Computed values

Calculations on the (01-15) surface of Y2Fe3Al (R-3m) with r2SCAN yield a surface energy of 1.47 J/m2.
Calculations on Y2MgCu9 (R-3m) with r2SCAN yield a principal EFG component Vzz at the Mg site of 0.66 ×10²¹ V/m², a Mg quadrupolar asymmetry parameter ηQ of 0.00, a magnitude of the Mg quadrupole coupling constant of 3.15 MHz and a maximum magnesium nuclear quadrupole resonance (NQR) frequency of 0.946 MHz.
Calculations on Zn₈AuIr₂ (Cmmm, No. 65) with r2SCAN yield a reflectance (λ = 450 nm) of 46 %, a reflectance (λ = 550 nm) of 57 %, a reflectance (λ = 633 nm) of 61 % and a reflectance (λ = 650 nm) of 62 %.
With r2SCAN, we obtain for AlIn₂ScO₆ (R3, No. 146) a highest linear electro-optical (Pockels) coefficient of 3.62 pm/V, a largest EO figure of merit n³r of 28.6 pm/V and a maximum electro-optic figure of merit n³r/ε (ε along the field) of 1.75 pm/V.
Calculations on Sr₂Sb₂S₅ (Ima2, No. 46) with r2SCAN+rVV10 yield an energy above the ground-state hull of 115 meV/atom, an E_coh of 3.96 eV per atom, a ρ of 3.87 g/cm^3 and a ΔEf with SOC of -1.193 eV per atom.
Calculations on an interstitial copper atom in melt-quenched amorphous Hf₁₈.₁₈N₁₈.₁₈O₄₅.₄₅Si₁₈.₁₈ (mean over sites) with HSE06 (remark: this method failed its lab check in oxides; a learned potential made the glass) yield a (+2/+1) double donor level above the valence band of 1.01 eV, a (+2/+1) double donor level below the conduction band of 3.37 eV, a (+1/0) donor level above the valence band of 3.37 eV, a (+1/0) donor level below the conduction band of 1.02 eV, a (0/-1) acceptor level above the valence band of 3.17 eV and a (0/-1) acceptor level below the conduction band of 1.22 eV.
Calculations on BiGaMg₁₄ (P6̄m2, No. 187) with r2SCAN yield an imaginary dielectric function ε2 (interband only) at 3 eV of 4.9 and an imaginary dielectric function ε2 (interband only) at 5 eV of 0.96.
With r2SCAN, we obtain for InAl6As3Sb4 (R3m) a cell volume per atom of 27.4 Å3/atom.